Computed values

With DFT (r2SCAN), we obtain for N2 Si1 [Pa-3] a rms displacement along one axis (N, 0 K) of 4.2 pm, a rms displacement along one axis (N, 300 K) of 4.6 pm, a rms displacement along one axis (Si, 0 K) of 3.6 pm and a rms displacement along one axis (Si, 300 K) of 4.2 pm.
Calculations on Cu2 Ga2 Se1 Te3 [C2] with DFT (r2SCAN) yield a rms displacement along one axis (Te, 0 K) of 3.8 pm and a rms displacement along one axis (Te, 300 K) of 9.7 pm.